{"compound": "zinc-blende ZnSe", "space_group": "F-43m", "system": "H_i defect", "method": "DFT-HSE06", "net magnetic moment of the defect with charge +1 [μ_B]": 0, "net magnetic moment of the defect with charge -1 [μ_B]": 0}
{"compound": "w-aluminum nitride", "system": "Si_Al–O_N center", "method": "DFT-HSE06", "net magnetic moment of the defect with charge +2 [μ_B]": 0, "net magnetic moment of the defect with charge 0 [μ_B]": 0, "net magnetic moment of the defect with charge -1 [μ_B]": 1}
{"compound": "zinc-blende indium(III) phosphide", "space_group": "F-43m", "system": "Zn_In defect", "method": "DFT-HSE06", "net magnetic moment of the defect with charge -1 [μ_B]": 0}
{"compound": "cubic Y2O3", "space_group": "Ia-3", "system": "vacancy of O next to a vacancy of Y", "method": "DFT-HSE06", "net magnetic moment of the defect with charge -1 [μ_B]": 0, "net magnetic moment of the defect with charge -2 [μ_B]": 1, "net magnetic moment of the defect with charge -3 [μ_B]": 0}
{"compound": "2H-tungsten diselenide", "system": "V_W–V_W center", "method": "DFT-HSE06", "remark": "the host may rearrange around v_W–v_W(-1); another spin is within 0.1 eV", "net magnetic moment of the defect with charge -1 [μ_B]": 1}
{"compound": "CuAu-I ordered InGaAs2", "space_group": "P-4m2", "system": "C on As's site next to Si on In's site, an ordered alloy", "method": "DFT-HSE06", "remark": "C_As–Si_In(0) can rearrange into a lower defect", "net magnetic moment of the defect with charge 0 [μ_B]": 0}
{"compound": "zinc-blende GaP", "space_group": "F-43m", "system": "Mg on Ga's site", "method": "DFT-HSE06", "net magnetic moment of the defect with charge -1 [μ_B]": 0}
{"compound": "alpha-quartz GeO2", "space_group": "P3121", "system": "Hf on Ge's site next to a vacancy of Ge", "method": "DFT-HSE06", "net magnetic moment of the defect with charge 0 [μ_B]": 0, "net magnetic moment of the defect with charge -1 [μ_B]": 1}
{"compound": "monoclinic zirconium dioxide", "space_group": "P2_1/c", "system": "Mg_Zr–C_O center", "method": "DFT-HSE06", "net magnetic moment of the defect with charge +4 [μ_B]": 0, "net magnetic moment of the defect with charge +2 [μ_B]": 0, "net magnetic moment of the defect with charge 0 [μ_B]": 2, "net magnetic moment of the defect with charge -2 [μ_B]": 0, "net magnetic moment of the defect with charge -4 [μ_B]": 0}
{"compound": "monoclinic HfO2", "space_group": "P21/c", "system": "Sn on Hf's site next to interstitial H", "method": "DFT-HSE06", "net magnetic moment of the defect with charge +1 [μ_B]": 0, "net magnetic moment of the defect with charge -1 [μ_B]": 0, "net magnetic moment of the defect with charge -3 [μ_B]": 0}
{"compound": "periclase (magnesia)", "system": "Na_Mg–N_O center", "method": "DFT-HSE06", "net magnetic moment of the defect with charge +3 [μ_B]": 1, "net magnetic moment of the defect with charge 0 [μ_B]": 2, "net magnetic moment of the defect with charge -1 [μ_B]": 1, "net magnetic moment of the defect with charge -2 [μ_B]": 0}
{"compound": "germanium-I", "system": "Sb_Ge–P_Ge center", "method": "DFT-HSE06", "net magnetic moment of the defect with charge +2 [μ_B]": 0, "net magnetic moment of the defect with charge 0 [μ_B]": 0}
{"compound": "rutile TiO2", "space_group": "P42/mnm", "system": "Nb on Ti's site next to a vacancy of O", "method": "DFT-HSE06", "remark": "sensitive to the host's soft mode", "net magnetic moment of the defect with charge 0 [μ_B]": 3}
{"compound": "α-stannous oxide", "space_group": "P4/nmm", "system": "Na_Sn–N_O center", "method": "DFT-HSE06", "net magnetic moment of the defect with charge -2 [μ_B]": 0}
{"compound": "wurtzite gallium(III) nitride", "system": "Mg_Ga–As_N center", "method": "DFT-HSE06", "remark": "As_N–Mg_Ga(+3) has rearranged away from the named sites; As_N–Mg_Ga can rearrange into a lower defect", "net magnetic moment of the defect with charge +3 [μ_B]": 0}
{"compound": "cubic gallium antimonide", "system": "V_Sb defect", "method": "DFT-HSE06", "remark": "v_Sb(-1) can rearrange into a lower defect; v_Sb can rearrange into a lower defect", "net magnetic moment of the defect with charge -1 [μ_B]": 0}
{"compound": "wurtzite ZnO", "space_group": "P63mc", "system": "Cl on O's site next to Li on Zn's site", "method": "DFT-HSE06", "net magnetic moment of the defect with charge 0 [μ_B]": 0}
{"compound": "monoclinic gallium(III) oxide", "system": "Sn_Ga–Ca_Ga center", "method": "DFT-HSE06", "net magnetic moment of the defect with charge +1 [μ_B]": 1, "net magnetic moment of the defect with charge 0 [μ_B]": 0}
{"compound": "hexagonal lanthana", "space_group": "P-3m1", "system": "V_O defect", "method": "DFT-HSE06", "remark": "another spin is within 0.1 eV", "net magnetic moment of the defect with charge -2 [μ_B]": 2}
{"compound": "monoclinic InGaZnO4 (IGZO)", "space_group": "P2/m", "system": "V_O–V_Ga center, an ordered alloy", "method": "DFT-HSE06", "net magnetic moment of the defect with charge 0 [μ_B]": 1, "net magnetic moment of the defect with charge -1 [μ_B]": 0}
{"compound": "cubic BN (boron nitride)", "space_group": "F-43m", "system": "H_i–V_N center", "method": "DFT-HSE06", "remark": "the atom fills the vacancy; v_N–H_i can rearrange into a lower defect", "net magnetic moment of the defect with charge +2 [μ_B]": 0}
{"compound": "diamond cubic Si", "space_group": "Fd-3m", "system": "P on Si's site next to Sb on Si's site", "method": "DFT-HSE06", "net magnetic moment of the defect with charge +2 [μ_B]": 0, "net magnetic moment of the defect with charge +1 [μ_B]": 1, "net magnetic moment of the defect with charge 0 [μ_B]": 0}
{"compound": "rhombohedral perovskite LAO", "system": "V_Al–Mg_Al center", "method": "DFT-HSE06", "remark": "a level of Mg_Al–v_Al may be missing", "net magnetic moment of the defect with charge -2 [μ_B]": 0, "net magnetic moment of the defect with charge -4 [μ_B]": 0}
{"compound": "4H-SiC", "space_group": "P63mc", "system": "Ga on Si's site next to P on Si's site", "method": "DFT-HSE06", "net magnetic moment of the defect with charge 0 [μ_B]": 0}
{"compound": "wurtzite beryllia", "system": "F_O–F_O center", "method": "DFT-HSE06", "net magnetic moment of the defect with charge +2 [μ_B]": 0, "net magnetic moment of the defect with charge 0 [μ_B]": 0, "net magnetic moment of the defect with charge -2 [μ_B]": 0}
{"compound": "alpha-aluminum oxide", "system": "C_O–C_O center", "method": "DFT-HSE06", "remark": "C_O–C_O(-4) may not be converged; a level of C_O–C_O may be missing", "net magnetic moment of the defect with charge -4 [μ_B]": 0}
{"compound": "zinc-blende gallium(III) arsenide", "space_group": "F-43m", "system": "V_Ga–N_As center", "method": "DFT-HSE06", "net magnetic moment of the defect with charge -2 [μ_B]": 1, "net magnetic moment of the defect with charge -3 [μ_B]": 0}